DFT results

Q: What does r2SCAN+rVV10 give for 1L antimonene supported on Ag(110)?
A: The unrelaxed work of separation W_sep is 0.913 J m-2, the vertical distance between the monolayer and the surface is 2.39 Å, the work function Φ of the contact is 4.191 eV and the vacuum level shift on adding the 2D layer is -0.068 eV.

Task: estimate the r2SCAN+rVV10 result for 1L α-In2Se3 (tetrahedral In down) supported on Al(111).
Answer: unrelaxed work of separation W_sep 0.329 J m-2, vertical distance between the monolayer and the surface 3.33 Å, work function Φ of the contact 4.15 eV and vacuum level shift on adding the 2D layer 1.39 eV

Q: What does r2SCAN+rVV10 give for monolayer SnS2 on Bi(01-12)?
A: The unrelaxed work of separation W_sep is 0.338 J m-2, the vertical distance between the monolayer and the surface is 3.39 Å and the work function Φ of the contact is 4.29 eV.

Q: What does r2SCAN+rVV10 give for 1L MoTe2 supported on W(111)?
A: The unrelaxed work of separation W_sep is 1.670 J m-2, the vertical distance between the monolayer and the surface is 2.161 Å, the work function Φ of the contact is 4.200 eV and the vacuum level shift on adding the 2D layer is 0.036 eV.